Calculations on YTaN2O in P4mm (at 2.5 GPa) with TASK yield an effective mass of electrons of 0.26 m0.
With r²SCAN, we obtain for KGaTe2 in #140 a modulus of rigidity (G) of 13 GPa and an E-modulus of 33 GPa.
With SevenNet-0 (machine-learned potential), we obtain for KNdSe2 in R-3m (remark: not the ground state) a volume per atom of 32 Å³/atom.
With r²SCAN, we obtain for SrMg4AgZn2 in #166 a 4d orbital population per Ag atom (occupied states) of 9.9, an EF-referenced center of mass of the occupied Ag 4d partial DOS of -5.57 eV, a 3d orbital population per Zn atom (occupied states) of 10 and an EF-referenced center of mass of the occupied Zn 3d partial DOS of -7.36 eV.